crystal & symmetry & method & result \\
\hline
tetragonal Ag$_2$CoAl$_3$ & P4/mmm & r²SCAN & magnetic moment 0.1 μ_B/atom \\
tetragonal In$_2$Ga$_2$SbAs$_3$ & P4mm & PET-OMAD-S (machine-learned potential) & isotropic shear modulus μ (Hill approximation) 22.23 GPa; modulus of elasticity (Hill average) 58.47 GPa; highest Γ-point phonon frequency of the simulation cell 214.7 1/cm; ν (Hill average) 0.315; aggregate compressional wave velocity V$_P$ 3.493 km s⁻¹; isotropic aggregate V$_S$ 1.815 km s⁻¹ \\